First-principles data

| crystal | symmetry | theory | bandwidth of hyperbolic dispersion [eV] | mean imaginary dielectric constant ε₂ due to interband transitions at wavelengths of 800 to 2500 nm |
|---|---|---|---|---|
| Ca₂Ni₃CuGa₄ | P4̄m2 | DFT (r2SCAN) | 0.00 | 42 |
| CaPt2Al | Pmmn | DFT (r2SCAN) | 0.22 | 26 |
| La₆As₅S | C2/m | r²SCAN+rVV10 | 0.00 | 0.81 |
| La2NiIrGa | P4/nmm | DFT (r2SCAN) | 0.00 | 27 |